Computed values

Task: estimate the a fit to the RPA's screening (on r2SCAN's bands) result for Lu$_{2}$ZrO$_{5}$ (lutetium zirconium oxide) [Cmcm].
Answer: screening wave vector 1.38 Å⁻¹